With PET-OMat-S (machine-learned potential), we obtain for CuInSe2 in R-3m a unit cell volume (hexagonal axes, 12 atoms) of 247.9 Å³ and a volume per atom of 20.66 Å³.

Calculations on the samarium rhodium oxide Sm₃RhO₇ in #63 with r2SCAN yield a unit cell volume (Z = 4) of 584.3 Å³ and a volume per atom of 13.28 Å³.

With r2SCAN, we obtain for CsMn2SbBr2 in P-4m2 a unit cell volume of 202.2 Å³, a number of formula units Z of 1 and a volume per atom of 33.70 Å³.

With HSEsol, we obtain for Pb3(B3O7)(NO3) in Pnma a unit cell volume of 905.8 Å³, a number of atoms in the cell of 68 and a volume per atom of 13.32 Å³.